Simulation summary

When Hf2TiNiSi4 (Pm) is calculated with MACE-MPA-0 (machine-learned potential), the unit cell volume (Z = 1) is 121.7 Å³.

When AgPbSBr (P4/nmm) is calculated with r2SCAN+rVV10, the unit cell volume (Z = 2) is 278.1 Å³.

When magnesium telluride (P6_3mc) is calculated with PBEsol, the unit cell volume (Z = 6) is 399.8 Å³.

We ran PBE on NiAs-type SnCu and found that its unit cell volume (Z = 2) is 77.47 Å³.

When Cd4SSe2Te (P3m1) is calculated with PET-OMat-S (machine-learned potential), the unit cell volume is 243.7 Å³ and the number of formula units Z is 1.

We ran SevenNet-0 (machine-learned potential) on Pb3S2Se (Immm) and found that its unit cell volume (12 atoms) is 337.1 Å³.

When TiMo (Pm-3m) is calculated with r2SCAN, the unit cell volume is 31.36 Å³ and the number of atoms in the cell is 2.

We ran MACE-MPA-0 (machine-learned potential) on BiLaO3 (R3c) and found that its unit cell volume (hexagonal axes, 30 atoms) is 533.8 Å³.